Computed values

| Formula | Symmetry | Method | Remark | Result |
|---|---|---|---|---|
| intermetallic BaAg2Al | R-3m | PET-OMat-S (machine-learned potential) | - | cell volume (hexagonal axes, 12 atoms) 328.6 Å³ |
| intermetallic TiIr6Rh | Fm-3m | PBEsol | - | cell volume V (32 atoms) 447.6 Å³; volume per atom 13.99 Å³ |
| LiAgGa2S4 (lithium silver gallium sulfide) | I-42m | BEEF-vdW | - | volume of the unit cell (Z = 2) 341.5 Å³ |
| Rb3Ag2CeCl9 (rubidium silver cerium chloride) | P-3m1 | r2SCAN+rVV10 | - | cell volume V 442.8 Å³; number of formula units Z 1; volume per atom 29.52 Å³ |
| Sr5MgO6 (strontium magnesium oxide) | C2/m | r²SCAN | - | unit cell volume 381.5 Å³; number of formula units Z 2 |
| YNi10Si2 (yttrium nickel silicide) | P4/nmm | r²SCAN | - | cell volume 304.5 Å³; number of atoms in the cell 26 |
| Ba3Ho2O6 (barium holmium oxide) | Cmcm | HSE06 | - | cell volume V 812.2 Å³; number of formula units Z 4 |
| ZrTiSi4 (zirconium titanium silicide) | Amm2 | PBE | - | volume of the unit cell (12 atoms) 187.1 Å³; volume per atom 15.59 Å³ |
| AgInTe2 (silver indium telluride) | R-3m | PET-OMat-S (machine-learned potential) | - | unit cell volume (hexagonal axes) 332.4 Å³; number of formula units Z 3 |
| Tl2BeBr4 (thallium beryllium bromide) | P4_2/mcm | r²SCAN | - | unit cell volume (14 atoms) 435.1 Å³; volume per atom 31.08 Å³ |
| In3Ga | Pm-3m | TM | - | unit-cell volume 91.48 Å³; number of atoms in the cell 4 |
| Sr2ZrPdO6 (strontium zirconium palladium oxide) | Fm-3m | r2SCAN+D3(BJ) | - | conventional cell volume (Z = 4) 515.8 Å³ |
| KInC2O6 | R-3 | r²SCAN | - | unit cell volume (hexagonal axes, 30 atoms) 395.7 Å³ |
| RhWO5 (rhodium tungsten oxide) | Pmma | MACE-MPA-0 (machine-learned potential) | - | conventional cell volume 168.0 Å³; number of atoms in the cell 14 |
| AlInCu2Pt2Ti2 | P-4m2 | MACE-MPA-0 (machine-learned potential) | - | unit-cell volume 122.7 Å³; number of formula units Z 1; volume per atom 15.34 Å³ |
| Sn2SeTe | R-3m | PET-MAD-S 1.6 (machine-learned potential) | - | unit cell volume (hexagonal axes, 12 atoms) 359.0 Å³; volume per atom 29.92 Å³ |
| CoNiSi2P2 | R3m | PBE | - | conventional cell volume (hexagonal axes, Z = 3) 240.7 Å³; volume per atom 13.37 Å³ |
| In5As3Sb2 | Imm2 | PBE | - | volume of the unit cell (20 atoms) 644.9 Å³ |
| GaP (gallium phosphide) | R-3m | PET-MAD-S 1.6 (machine-learned potential) | - | unit cell volume (hexagonal axes) 243.2 Å³; number of formula units Z 6 |
| Ni4AlAs3 (nickel aluminum arsenide) | P-6m2 | PET-OMat-S (machine-learned potential) | - | unit cell volume 113.8 Å³; number of formula units Z 1 |
| GaAsO3 | R3m | SevenNet-0+D3(BJ) (machine-learned potential) | - | volume of the unit cell (hexagonal axes) 189.9 Å³; number of formula units Z 3; volume per atom 12.66 Å³ |
| Hg3SeTe2 | I-4m2 | MS2 | - | unit cell volume (12 atoms) 391.6 Å³ |
| GdN (gadolinium nitride) | Fm-3m | SevenNet-0 (machine-learned potential) | - | unit cell volume (Z = 4) 124.9 Å³; volume per atom 15.61 Å³ |
| intermetallic Zr2FeRh | Cmmm | HSE06 | doubtful | unit cell volume 140.4 Å³; number of formula units Z 2; volume per atom 17.55 Å³ |